Computed values

Ba2ZnSi2O7 (C2/c), on the r2SCAN+rVV10 structure by DFT (r2SCAN) (remark: of the electrons alone, at long wavelengths) -> refractive index (RI) 1.74, optical anisotropy Δn 0.0238
B2 CsCl by HSEsol (remark: of the electrons alone, at long wavelengths) -> refractive index (RI) 1.67, optical anisotropy Δn 0.000 [expt.: refractive index = 1.606 (cubic, single crystal, at 10000 nm, 298 K)]
6H-Ba₃ZnSb₂O₉ by hybrid DFT (HSE06) (remark: of the electrons alone, at long wavelengths) -> refractive index (RI) 1.93, optical anisotropy Δn 0.0318